{"formula": "orthorhombic silver sulfate", "sg": "Fddd", "case": "electron self-trapping", "xc": "r2SCAN", "remark": "no self-trapped carrier was found", "trapping energy [eV]": 0.00}
{"formula": "TiGeTe6", "sg": "C2/m", "case": "electron self-trapping", "xc": "r2SCAN+rVV10", "remark": "no self-trapped carrier was found", "trapping energy [eV]": 0.00}
{"formula": "perovskite calcium zirconium sulfide", "case": "hole trapped by its own lattice distortion", "xc": "r2SCAN", "remark": "no self-trapped carrier was found", "trapping energy [eV]": 0.00}
{"formula": "Ca2BiO2(AsO4)", "sg": "Cmc21", "case": "hole trapped by its own lattice distortion", "xc": "r2SCAN", "trapping energy [eV]": 0.53, "energy level above the valence band maximum [eV]": 1.24, "lattice distortion energy [eV]": 0.71, "hopping barrier [eV]": 0.03}
{"formula": "β-Ge3N4", "sg": "P63/m", "case": "self-trapped electron", "xc": "r2SCAN", "remark": "no self-trapped carrier was found", "trapping energy [eV]": 0.00}
{"formula": "Ba2ZnSi2O7", "sg": "C2/c", "case": "electron self-trapping", "xc": "r2SCAN", "remark": "no self-trapped carrier was found", "trapping energy [eV]": 0.00}
{"formula": "chalcopyrite BeSiAs2", "sg": "I-42d", "case": "electron self-trapping", "xc": "r2SCAN", "remark": "no self-trapped carrier was found", "trapping energy [eV]": 0.00}
{"formula": "tin(IV) sulfite", "sg": "P21/c", "case": "hole trapped by its own lattice distortion", "xc": "r2SCAN", "trapping energy [eV]": 1.05, "energy level above the valence band maximum [eV]": 2.67, "lattice distortion energy [eV]": 1.62, "hopping barrier [eV]": 0.49}
{"formula": "YSc3O6", "sg": "P21/m", "case": "electron self-trapping", "xc": "r2SCAN", "remark": "no self-trapped carrier was found", "trapping energy [eV]": 0.00}